Compound	Symmetry	System	Method	Formation energy (E_F = E_g/2) [eV]
InGaAs2	I-42d, no. 122	As on the In site (As_In), at the defect's most favorable μ limit	r2SCAN+rVV10 with HSE06 band edges	1.27